| Crystal | Space group | Method | Remark | Result |
|---|---|---|---|---|
| Ni2B | I4/mcm | PBE | - | unit cell volume 106.3 Å³; number of formula units Z 4; volume per atom 8.861 Å³ |
| Ge31Si | I-43m | r2SCAN | - | unit cell volume (Z = 2) 1455 Å³ |
| LaZrNbN3 | P21/m | PET-OMAD-S (machine-learned potential) | - | unit cell volume 157.5 Å³; number of atoms in the cell 12 |
| MnCoF6 | R-3 | PBEsol | - | unit cell volume (hexagonal axes) 274.5 Å³; number of formula units Z 3; volume per atom 11.44 Å³ |
| AlCu2BS4 | I-4 | HSE06 | - | unit cell volume 261.8 Å³; number of atoms in the cell 16; volume per atom 16.36 Å³ |
| Mg2Cu2Sr3P4 | P-3m1 | OFR2 | - | unit cell volume 234.6 Å³; number of formula units Z 1; volume per atom 21.32 Å³ |
| MoWS4 | P-6m2 | GFN1-xTB (tight binding) | doubtful: it relaxed to a cell whose proportions differ from the given one's by over 8% | unit cell volume 103.8 Å³; number of formula units Z 1 |
| ZnLaSi3 | I-4m2 | HSE06 | - | unit cell volume (Z = 2) 190.3 Å³ |